First-principles data

compound; symmetry; theory; effective mass of electrons in the (001) plane [m₀]; electron effective mass along the c axis [m₀]
Y₄MnOSe₆; No. 186; DFT-r2SCAN; 6.8; 1.9